[r2SCAN] KBa3RuO6 in #167: energy above hull = 0.0 meV/atom, cohesive energy = 5.07 eV/atom, density = 5.80 g/cm³
[r2SCAN] Pb2CoPuO8 in #10: energy above hull = 126 meV/atom, cohesive energy = 4.56 eV/atom, density = 9.06 g/cm³, formation energy with spin-orbit coupling = -1.518 eV/atom
[r2SCAN+rVV10] C19H3Cl9N2S2 in #2: energy above hull = 239 meV/atom, cohesive energy = 5.13 eV/atom, density = 2.02 g/cm³
[r2SCAN] NaRhSi2O6 in #15: energy above hull = 11 meV/atom, cohesive energy = 5.64 eV/atom, density = 4.30 g/cm³
[r2SCAN+rVV10] YBi2S4Cl in #12: energy above hull = 43 meV/atom, cohesive energy = 4.08 eV/atom, density = 5.76 g/cm³, formation energy with spin-orbit coupling = -1.117 eV/atom
[r2SCAN+rVV10] C9H21P in #2: energy above hull = 45 meV/atom, cohesive energy = 4.11 eV/atom, density = 1.08 g/cm³
[r2SCAN+U+rVV10] Rb2PbMnI6 in #148: energy above hull = 43 meV/atom, density = 4.72 g/cm³, formation energy with spin-orbit coupling = -1.095 eV/atom
[r2SCAN] Mg3(AsO4)2 in #14: energy above hull = 7 meV/atom, cohesive energy = 4.81 eV/atom, density = 3.39 g/cm³
[r2SCAN] LiCe2Ag3S6 in #12: energy above hull = 51 meV/atom, cohesive energy = 4.21 eV/atom, density = 5.30 g/cm³
[r2SCAN] HfTi6In in #38: energy above hull = 82 meV/atom, cohesive energy = 4.63 eV/atom, density = 6.51 g/cm³
[r2SCAN+U] Ba2Cu3O4Br2 in #139: energy above hull = 0.0 meV/atom, density = 5.04 g/cm³
[r2SCAN+rVV10] IrSeCl in #156: energy above hull = 28 meV/atom, cohesive energy = 4.39 eV/atom, density = 8.06 g/cm³, formation energy with spin-orbit coupling = -0.509 eV/atom
[r2SCAN] Rb3NaCu2F9 in P-3m1: energy above hull = 24 meV/atom, cohesive energy = 3.78 eV/atom, density = 4.53 g/cm³
[r2SCAN+rVV10] TlInHfBr6 in #163: energy above hull = 67 meV/atom, cohesive energy = 3.52 eV/atom, density = 5.04 g/cm³, formation energy with spin-orbit coupling = -1.211 eV/atom
[r2SCAN+U] AgCoCrF6 in #163: energy above hull = 29 meV/atom, density = 4.46 g/cm³
[r2SCAN] Eu3Y(PO4)4 in #8: energy above hull = 5 meV/atom, cohesive energy = 5.95 eV/atom, density = 5.12 g/cm³
[r2SCAN+rVV10] ordered CdGeAs1.5P0.5 in #5: energy above hull = 2 meV/atom, cohesive energy = 3.08 eV/atom, density = 5.37 g/cm³
[r2SCAN+rVV10] CsAg2BrCl2 in #11: energy above hull = 27 meV/atom, cohesive energy = 3.00 eV/atom, density = 4.80 g/cm³
[r2SCAN+rVV10] Cs3PaSe8 in #121: energy above hull = 0.0 meV/atom, cohesive energy = 3.71 eV/atom, density = 4.91 g/cm³, formation energy with spin-orbit coupling = -1.149 eV/atom
[r2SCAN+U] MgCr2O6 in #38: energy above hull = 84 meV/atom, density = 2.84 g/cm³
[r2SCAN+rVV10] CsTlMgBr4 in #11: energy above hull = 49 meV/atom, cohesive energy = 3.14 eV/atom, density = 4.61 g/cm³, formation energy with spin-orbit coupling = -1.558 eV/atom
[r2SCAN] Sr6PdPt in #148: energy above hull = 11 meV/atom, cohesive energy = 3.03 eV/atom, density = 3.98 g/cm³, formation energy with spin-orbit coupling = -0.439 eV/atom
[r2SCAN+rVV10] Na3Nd2PmTe6 in #12 (remark: 4f levels left out): energy above hull = 0.0 meV/atom, density = 5.37 g/cm³, formation energy with spin-orbit coupling = -1.566 eV/atom
[r2SCAN+rVV10] FrUTe2 in #194: energy above hull = 0.0 meV/atom, density = 7.02 g/cm³, formation energy with spin-orbit coupling = -1.180 eV/atom
[r2SCAN+rVV10] AcI2Br in #63: energy above hull = 24 meV/atom, cohesive energy = 4.06 eV/atom, density = 5.90 g/cm³, formation energy with spin-orbit coupling = -1.987 eV/atom
[r2SCAN] Ir2(SO4)3 in #148: energy above hull = 0.0 meV/atom, cohesive energy = 4.46 eV/atom, density = 5.22 g/cm³, formation energy with spin-orbit coupling = -1.106 eV/atom
[r2SCAN] Na4CrRh3S8 in #166: energy above hull = 15 meV/atom, cohesive energy = 3.99 eV/atom, density = 4.16 g/cm³
[r2SCAN] NaAgZrSe3 in #11: energy above hull = 16 meV/atom, cohesive energy = 4.06 eV/atom, density = 5.34 g/cm³
[r2SCAN] CsZn2HP2O8 in #64: energy above hull = 0.0 meV/atom, cohesive energy = 4.68 eV/atom, density = 3.69 g/cm³
[r2SCAN] ZnSnAsP in Cc: energy above hull = 2 meV/atom, cohesive energy = 3.01 eV/atom, density = 5.04 g/cm³, formation energy with spin-orbit coupling = -0.264 eV/atom
[r2SCAN] CsAcF4 in #123: energy above hull = 25 meV/atom, cohesive energy = 5.29 eV/atom, density = 5.71 g/cm³, formation energy with spin-orbit coupling = -3.997 eV/atom
[r2SCAN+U] FrCoF4 in #2: energy above hull = 23 meV/atom, density = 5.33 g/cm³, formation energy with spin-orbit coupling = -2.483 eV/atom